We ran r2SCAN+U+rVV10 on VI2Br (C2/m) and found that its cell volume V is 532.5 Å³, its number of atoms in the cell is 16 and its volume per atom is 33.28 Å³.

When Ga2Mn6N (P4/mmm) is calculated with r²SCAN, the unit cell volume (Z = 1) is 122.6 Å³.

When AlPtW6 (Pm-3) is calculated with MACE-MPA-0 (machine-learned potential), the cell volume (Z = 1) is 125.4 Å³.

When NbHSe2 (R3m) is calculated with r2SCAN+rVV10, the volume of the unit cell (hexagonal axes, Z = 3) is 203.5 Å³.